{"compound": "CsErCdTe3", "space_group": "Cmcm", "method": "r2SCAN meta-GGA", "hole Fröhlich polaron binding energy [meV]": 26, "large-polaron binding energy for electrons [meV]": 28}